crystal, space group, case, functional, remark, result
rhombohedral Tl6LiNa12, "R-3, no. 148", -, r2SCAN+rVV10, -, shear modulus 8 GPa; Young's modulus 21 GPa
cotunnite-type CaH2, Pnma, "Mg on Ca's site, in the growth that favours it most", r2SCAN with HSE06 band edges, -, formation energy with Fermi level at valence band top (charge +2) -1.10 eV; formation energy with Fermi level at valence band top (charge 0) 0.99 eV
orthorhombic ordered SrSn0.25Si0.75, "Pmm2, no. 25", -, r2SCAN, -, resistivity times mean free path along worst axis 169 ×10⁻¹⁶ Ω m²
Ca3RhIn3Sn2, P-62m, -, r2SCAN, -, unscreened plasma energy of free electrons 3.65 eV; least unscreened plasma energy over polarisations 3.59 eV; lowest plasmon 12.24 eV; plasmonic quality −ε1/ε2 at 633 nm 0.03; sunlight absorbed by an opaque piece 46 %; daylight through a 10 nm film 24 %
"I-42d MgGeP2(110) on I-42d CdSiAs2(110), fit 2", -, -, r2SCAN+rVV10, -, work of separation 1.09 J/m²; shortest distance across 2.24 Å; interface dipole 0.08 eV
PbSnO3/K0.5Na0.5SbO3 heterostructure on a (001) KTaO3 substrate, -, -, a dielectric-dependent hybrid with spin–orbit coupling, this method failed a lab check: barrier for electrons, electron barrier from the first layer into the second -2.16 eV
orthorhombic AuAgY, "Cmcm, no. 63", -, r2SCAN, -, bulk modulus 93 GPa
orthorhombic SnCoSc, "Pnma, no. 62", -, r2SCAN, -, elastic constant (C11) 126 GPa; elastic constant (C12) 52.5 GPa; elastic constant (C13) 58.9 GPa; elastic constant (C22) 179 GPa; elastic constant (C23) 64.2 GPa; elastic constant (C33) 149 GPa